Calculated properties

Rb2S2 (space group P-62m, #189) by r2SCAN+rVV10 -> bulk over shear modulus 2.36, longitudinal sound speed 3.26 km/s, transverse sound speed 1.70 km/s, mean sound speed 1.90 km/s, Debye temperature 175 K, minimum lattice thermal conductivity 0.35 W/(m K)
amorphous Y70Al11Zr10Hf9 oxide by r2SCAN+rVV10 (remark: a learned potential made the glass) -> harmonic heat capacity (100 K) 0.181 J/(g K), harmonic heat capacity (150 K) 0.277 J/(g K), harmonic heat capacity (200 K) 0.349 J/(g K), harmonic heat capacity (250 K) 0.400 J/(g K), harmonic heat capacity (300 K) 0.436 J/(g K), harmonic heat capacity (400 K) 0.481 J/(g K)
C18H12CuS12 (space group P-1, #2) by optB88-vdW -> density of states within about 0.4 eV of the Fermi level 0.139 states/eV per atom
Cd5Se4S (space group P3m1, #156) by r2SCAN+rVV10 -> shear modulus 14 GPa, Young's modulus 39 GPa
Li6Ce2UN6 (space group P-31m) by DFT-r2SCAN -> formation energy -1.16 eV per atom
Rh2P(100)/tetragonal BaTiO3(100) junction by r2SCAN+rVV10 -> shortest distance across 2.08 Å, interface dipole -0.416 eV
LaCo4Sn3Sb9 (space group P1) by r2SCAN+rVV10 -> lattice thermal conductivity along a at 300 K by the Boltzmann equation in r2SCAN 4.19 W/(m K), lattice thermal conductivity along b at 300 K by the Boltzmann equation in r2SCAN 4.19 W/(m K), lattice thermal conductivity along c at 300 K by the Boltzmann equation in r2SCAN 4.16 W/(m K), free path beyond which half of the heat is carried at 300 K by the Boltzmann equation in r2SCAN 55.7 nm, mean lattice thermal conductivity with one isotope of each element at 300 K by the Boltzmann equation in r2SCAN 4.21 W/(m K), share of the heat-carrying phonons' scattering that is by four-phonon collisions at 300 K by the Boltzmann equation in r2SCAN 5.7 %
Na3Sc2MoO6 (space group C2/m, #12) by DFT-HSE06 -> sizes of the largest moments within atomic spheres (Mo) 1.73 μB
MgLaIr2Ge2 (space group P-3m1, #164), barium-on-lanthanum substitution (Ba_La), sublattice concentration 1/6 by PET-OMat-S (machine-learned potential) -> substitution energy 1.32 eV
Cu12Sb4S13 (space group I-43m, #217) by DFT-r2SCAN -> field gradient Vzz (Sb) -23.6 ×10²¹ V/m², field gradient's asymmetry (Sb) 0.00, quadrupole coupling size (Sb) 310 MHz, highest NQR line (Sb) 93.1 MHz
Y3Ag3Zn2 (space group P-62m, #189) by DFT-r2SCAN -> plasma frequency 3.01 eV, rms Fermi velocity 2.77 ×10⁵ m/s, resistivity times mean free path 17.7 ×10⁻¹⁶ Ω m², lowest plasma frequency 2.47 eV, highest plasma frequency 3.87 eV, resistivity times mean free path along best axis 11.5 ×10⁻¹⁶ Ω m²
BaCu2 (space group P6/mmm, #191) by DFT-r2SCAN -> plasma frequency 4.12 eV, rms Fermi velocity 6.26 ×10⁵ m/s, resistivity times mean free path 19.2 ×10⁻¹⁶ Ω m², lowest plasma frequency 3.61 eV, highest plasma frequency 4.35 eV, resistivity times mean free path along best axis 18.1 ×10⁻¹⁶ Ω m²
Sc8N5 (space group R-3m, #166) by DFT-r2SCAN -> resistivity at 300 K (a) 25 μΩ cm, resistivity at 300 K (c) 240 μΩ cm
KCo2Se2 (space group I4/mmm) by DFT-r2SCAN -> net magnetic moment 0.00 μB per atom
Sr3Pt4In4 (space group Immm, #71) by DFT-r2SCAN -> volume 23.6 Å³ per atom
LaYCu2O2S2 (space group P4mm) by DFT-r2SCAN -> highest phonon frequency 596 cm-1, highest longitudinal phonon frequency at gamma 578 cm-1, mean phonon frequency 220 cm-1, Debye temperature of the mean phonon frequency 423 K, widest phonon gap 10 cm-1, zero point energy 41.0 meV/atom